Ta6CoRu5 (C2/m) by DFT (r2SCAN) => volume of the conventional unit cell 373.4 Å³, number of formula units Z 2